1. ScSb3Te6 (space group R-3m): strained cells' levels (r²SCAN, without spin-orbit coupling) CBM deformation potential E<sub>def</sub> 0.4 eV